First-principles data

hybrid DFT (HSE06) gives a complex of an interstitial oxygen atom and a carbon-for-nitrogen substitution in beta-Si3N4 [P63/m] a total magnetic moment in charge state +2 of 1 μB, a total magnetic moment in charge state +1 of 0 μB, a total magnetic moment in charge state 0 of 1 μB and a total magnetic moment in charge state -1 of 0 μB.
DFT (r2SCAN) gives BiAuSeS [R3m] (remark: signs depend on the cell's orientation) a nonlinear optical coefficient d22 of -13.0 pm/V, a nonlinear optical coefficient d31 of -1.27 pm/V and a nonlinear optical coefficient d33 of -0.87 pm/V.
HSE12s predicts that a freestanding sheet of Fe2Te [P-3m1] (1 monolayer) has a largest local magnetic moment (spin contribution) of 3.255 μB.
DFT (r2SCAN) predicts that MgP2 [P43212] (at T = 600 K) has a phonon frequency below which 50% of the heat is carried for a grain size of 100 nm of 69 cm-1 and a phonon frequency below which 90% of the heat is carried for a grain size of 100 nm of 166 cm-1.